Task: estimate the MACE-MPA-0 (machine-learned potential) result for Nb8AgPd3 (space group C2/m, no. 12).
Answer: polycrystalline transverse sound velocity 2.456 km/s and θ_D from the mean sound velocity 318.3 K

Task: estimate the DFT-PBEsol result for SnSi5 (space group C2/m, no. 12).
Answer: polycrystalline transverse sound velocity 3.971 km/s and θ_D from the mean sound velocity 467.0 K

Task: estimate the SevenNet-l3i5 (machine-learned potential) result for InGaSSe2 (space group Cc).
Answer: polycrystalline transverse sound velocity 1.346 km/s and θ_D from the mean sound velocity 141.4 K

Task: estimate the PET-OMat-S (machine-learned potential) result for Mg2CdZnS4 (space group Cm) (Cm order).
Answer: polycrystalline transverse sound velocity 2.598 km/s and θ_D from the mean sound velocity 304.8 K

Task: estimate the DFT-PBEsol result for CsK2TlCl4 (space group P2/m, no. 10).
Answer: polycrystalline transverse sound velocity 1.555 km/s and θ_D from the mean sound velocity 160.8 K

Task: estimate the DFT-PBEsol result for AuBi (space group Cmcm, no. 63).
Answer: polycrystalline transverse sound velocity 0.811 km/s and θ_D from the mean sound velocity 93.31 K

Task: estimate the SevenNet-0+D3(BJ) (machine-learned potential) result for ordered Mg0.25Cd0.25Zn0.5Te0.75S0.25 (space group Cm, no. 8).
Answer: polycrystalline transverse sound velocity 1.562 km/s and θ_D from the mean sound velocity 172.4 K

Q: What does DFT-PBEsol give for NiW3B4 (space group Cm, no. 8)?
A: The polycrystalline transverse sound velocity is 3.088 km/s and the θ_D from the mean sound velocity is 479.3 K.